{"formula": "NbVGaC", "sg": "P-3m1", "xc": "PBEsol+DMFT at 600 K with a fixed double counting", "proportion of states on the magnetic ions at the poorer edge of the DMFT band gap, defined as 0 if the gap is absent or set by a broad band [%]": 0.00, "electronic heat capacity coefficient by DMFT [mJ/(mol K²)]": 6.44}